Computed values

formula, space group, theory, result
CdZn5S3O3, "P3m1, #156", DFT-r2SCAN, unit cell volume 195.6 Å³; number of atoms in the cell 12; volume per atom 16.30 Å³
CsLaV2O7, "P63/mmc, #194", DFT-r2SCAN, cell volume 486.4 Å³; number of formula units Z 2
ZnGeF4, "I-4, #82", DFT-r2SCAN, cell volume 698.4 Å³; number of atoms in the cell 48
PbSn4Te5, "I4/m, #87", DFT-PBEsol, volume of the conventional unit cell (Z = 2) 631.7 Å³; volume per atom 31.59 Å³
ZnO, -, Tersoff (force field), unit cell volume (4 atoms) 47.17 Å³
La2SiO5, "I41/amd, #141", DFT-PBEsol, cell volume 539.3 Å³; number of formula units Z 4; volume per atom 16.85 Å³
CsAsF6, "R-3, #148", DFT-PBE, "unit-cell volume (hexagonal axes, 24 atoms) 453.3 Å³; volume per atom 18.89 Å³"
Rb2FeF5, "P4/mmm, #123", DFT-PBEsol, conventional cell volume 151.3 Å³; number of formula units Z 1; volume per atom 18.91 Å³
HfCo6Ge6, P6/mmm, PET-OMat-S (machine-learned potential), unit cell volume 171.5 Å³; number of atoms in the cell 13
Heusler LiAg2Sn, -, DFT-r2SCAN, unit cell volume (16 atoms) 289.9 Å³
Ta6Re4Au, "I4/mmm, #139", DFT-r2SCAN, volume of the unit cell (Z = 2) 366.5 Å³
AsGa2AlN4, P-4m2, DFT-PBE, unit cell volume 101.7 Å³; number of atoms in the cell 8